First-principles data

Zr2AlC MAX phase was studied in HISS, where its calculated energy band gap equals 0.0 eV.
Within r²SCAN, MnFe2Ir (space group P4/mmm) is found to have a calculated energy band gap of 0.0 eV.
Within HSE12, AgCuZnSiSe4 (space group I-4) is found to have a calculated energy band gap of 2.3 eV.
Cs2DyNp3O12 (space group R-3m) was studied in HSE (remark: 4f levels left out), where its calculated energy band gap equals 0.0 eV.
Within PBEsol+DMFT, Pd1 Pt1 Sc1 Zn1 (space group I-4m2, no. 119) is found to have a calculated energy band gap of 0.0 eV.
a cotunnite-type MnF2(010) slab (space group Pnma, no. 62) (10.5 Å thick layer) was studied in HSEsol (remark: not the ground state; doubtful: the cells may differ in a second way, such as a distortion that only some of them made, so their differences needn't come from the stated change), where its calculated energy band gap equals 4.0 eV. Experiment gives bulk MnF2 (phase not stated) a band gap of 9.9 eV (polymorph uncertain).
Within r²SCAN, Ba6 O18 Sc1 Ta1 Tc4 (space group P63mc, no. 186) is found to have a calculated energy band gap of 1.2 eV.
C9H11FN6O2 (space group P-1, no. 2) was studied in HSE, where its calculated energy band gap equals 4.2 eV.
Within r²SCAN, B1 Hf2 Na1 O6 (space group P21/c, no. 14) is found to have a calculated energy band gap of 4.7 eV.
Within HSE, Ca1 Dy1 F6 Na1 (space group P3, no. 143) (remark: 4f levels left out) is found to have a calculated energy band gap of 9.9 eV.
Within r²SCAN, Ca2Cu2AsP (space group P-6m2) is found to have a calculated energy band gap of 0.0 eV.
Within r²SCAN, Co4 Ga1 Ti1 (space group F-43m, no. 216) is found to have a calculated energy band gap of 0.0 eV.